DFT results

Calculations on t-lanthanum vanadate (temperature: 1200) with PET-MAD corrected by r2SCAN, by classical dynamics at 300 K yield a linear CTE at 300 K (MD, DFT-corrected potential) of 4.5 ×10⁻⁶ K⁻¹.
With PET-MAD corrected by r2SCAN, by classical dynamics at 300 K, we obtain for TaVO5 (No. 85) (temperature: 1200) a linear CTE at 300 K (MD, DFT-corrected potential) of 0.7 ×10⁻⁶ K⁻¹.